Computed values

r2SCAN+U gives MnVP2O7 in C2 a hole effective mass at 12° from the normal to the ab plane of 13 m0, a hole mass along the b-axis of 19 m0 and a hole effective mass at 12° from the a axis of 31 m0. HSE predicts that Ba4Zn2Bi3Sb in Cm has a volume per atom of 38.1 A^3/atom. r²SCAN gives MgZrRh2 in Fm-3m a Re(ε) at 633 nm of 0.55 and an imaginary part of the dielectric function at 633 nm of 7.8. B3LYP gives InAl3BAs5 in R3m a calculated band gap of 0.71 eV. r²SCAN gives ScPt2Si3 in C2/m a calculated density of 8.78 g/cc. PBEsol+DMFT at 600 K with a fixed double counting, paramagnetic gives Nb10V14InSn7H2 in Cmmm (double counting: fixed, bands: pbesol, kelvin: 600) a DMFT spectral gap in the paramagnetic state of 0.0 eV, a DMFT quasiparticle mass enhancement m*/mb of 1.50, a DMFT-calculated electronic heat capacity coefficient per f.u. of 176.1 mJ/(mol K²), a DMFT long-time local moment along one axis in the paramagnetic state, maximum over sites of 0.82 μB and a largest single-axis instantaneous local moment from dynamical mean-field theory of 2.12 μB. r2SCAN+rVV10 with HSE06 band edges predicts that interstitial H in BiScTe3 in R3m (in the growth that favours it most) has a defect formation enthalpy with the Fermi energy at midgap of 1.85 eV. HSE gives C4H8Cl4N3O2P3 in Cc a calculated direct band gap of 5.78 eV and a calculated band-gap energy (incl. SOC) of 5.78 eV. r²SCAN gives MgTi2Pd4Zn in R-3m a wavelength of the dip in R(λ) of 390 nm and a reflectivity at the dip wavelength of 39 %. r²SCAN gives Ti4InAs3 in P6_3/mmc ((11-20) biaxial strain, ε∥ = +3%, ε⊥ = 0) a mean distance to the closest neighbouring atom of 2.622 Å, a minimum first-shell distance around In of 3.060 Å and a longest In bond length in the first coordination shell of 3.084 Å. r²SCAN predicts that Cu2InGaSe4 in I-4 has a C33 of 35.11 GPa, a C44 of 4.85 GPa, a Poisson's ratio (Voigt–Reuss–Hill average) of 0.322, a vL (polycrystal) of 2.834 km s⁻¹, a polycrystalline shear wave velocity of 1.453 km s⁻¹ and a ΘD (elastic) of 165.4 K. r²SCAN predicts that CaZnSb2 in I4/mmm has an incompressibility of 44 GPa.